A substitutional Cs impurity at the Rb site (Cs_Rb) in RbTlBr3 [R-3] (1 of 6 replaced) was studied in r2SCAN, where its computed largest spacing between adjacent energy levels near the Fermi level equals 1.887 eV and its computed E_gap (HOMO-LUMO) equals 1.105 eV.